Simulation summary

Formula, Symmetry, Method, Result
tetragonal Ti₃RePt₂, P4/mmm, r²SCAN, unit-cell volume (Z = 1) 92.44 Å³
orthorhombic Y₃Pd₂Ga₇, Cmmm, r²SCAN, unit cell volume (Z = 2) 464.4 Å³; volume per atom 19.35 Å³
HfMoNb, P3m1, SCAN+rVV10, unit cell volume 53.57 Å³; number of formula units Z 1
Ag4LaY, F-43m, PET-OMAD-S (machine-learned potential), unit cell volume 515.8 Å³; number of atoms in the cell 24
orthorhombic YLuO₃, Pnma, GGA-PBEsol, unit-cell volume (20 atoms) 266.3 Å³
monoclinic Y₅BiTe₅, C2/m, r2SCAN+rVV10, cell volume (Z = 2) 696.1 Å³
antiferrodistortive strontium titanate, -, r²SCAN, unit cell volume 238.2 Å³; number of atoms in the cell 20
orthorhombic Ti₃SiO₆, P2₁2₁2₁, r2SCAN+U, unit cell volume (Z = 4) 451.6 Å³; volume per atom 11.29 Å³